Simulation summary

Formula; Symmetry; Case; Functional; Remark; Energy relative to the unstrained cell [meV/atom]; Mean in-plane stress, positive in tension [GPa]
Ca2NI; P63/mmc; +2% biaxial strain in the (10-10) plane; mBEEF; -; 5.832; 1.978
3R-MoSSe; R3m; -0.75% biaxial strain in the (0001) plane; GFN1-xTB (tight binding); doubtful: it relaxed to a cell whose proportions differ from the given one's by over 8%; 1.129; -1.306